formula; space group; theory; remark; magnetic moment [μB/formula unit]
orthorhombic MgB₂C₂; Pnnm; r2SCAN; -; 0.00
orthorhombic ScTiP; Pnma; r²SCAN+rVV10; -; 0.00
cubic La₁₂Co₆Pb; Im3̄; PBE; -; 0.00
orthorhombic perovskite NdScO₃; -; r2SCAN; 4f moments left out; 0.00
tetragonal Be₂SnSiP₄; I4̄; r2SCAN; -; 0.00
tetragonal TaNb₂B₂; P4/mbm; PBE; -; 0.00
rhombohedral Na₃U₃SnS₈; R3̄m; r2SCAN; -; 7.00
rhombohedral SnB₂O₄; R3̄; r2SCAN; -; 0.00
monoclinic K₂FeAu(CN)₄; P2/m; r2SCAN; -; 3.0
Na2AgRe3O12; C2/c; r²SCAN+rVV10; -; 0.00
cubic perovskite CaHfO₃; Pm3̄m; r²SCAN+rVV10; -; 0.00
hexagonal Bi₂O₃; P6₃mc; r2SCAN; -; 0.00
tetragonal Rb₂MnCl₄; I4/mmm; LDA; -; 0.00
rhombohedral EuCd₂I₆; R3̄m; r²SCAN+rVV10; the magnetic order is undecided; 7.00
trigonal Fe₂Co₇; P3̄1m; PBEsol+SOC; another spin order may be lower; 16.17
monoclinic MnPt₃Al; C2/c; r2SCAN; -; 0.00